Simulation summary

BaMgBiF (P4/nmm), C on Bi's site | DD-RSH-CAM | transition level above valence band (0/-1) 0.98 eV | transition level below conduction band (0/-1) 0.73 eV